First-principles data

VW12Pb (space group I4/mmm, tetragonal); r²SCAN; conventional cell volume: 933.0 Å³; number of formula units Z: 4
BiO(PO4) (space group P212121); r²SCAN; cell volume (Z = 4): 410.2 Å³
Na2ZnSiTe4 (space group I-4, tetragonal); SCAN0; unit cell volume (Z = 2): 515.6 Å³
Ta2NbRu6Pt3 (space group C2/m, monoclinic); MACE-MPA-0 (machine-learned potential); conventional cell volume (24 atoms): 364.6 Å³
NaNbO3 (space group R3c); r²SCAN; volume of the unit cell (hexagonal axes): 358.1 Å³; number of formula units Z: 6
RbInSbH (space group P3m1, trigonal); r2SCAN+D3(BJ); unit cell volume: 116.3 Å³; number of atoms in the cell: 4
NiCoF6 (space group P21/c, monoclinic); r2SCAN+U; cell volume V: 180.2 Å³; number of formula units Z: 2
Zr2SSeTe2 (space group P3m1); r2SCAN+D3(BJ); cell volume V: 163.8 Å³; number of formula units Z: 1